Simulation summary

We ran DFT-r2SCAN on CuIrRuTa (space group Pmmm) and found that its cell volume V (4 atoms) is 56.61 Å³.
We ran r²SCAN, at 300 K with vibrations on alpha-germanium and found that its cell volume is 183.8 Å³ and its number of atoms in the cell is 8.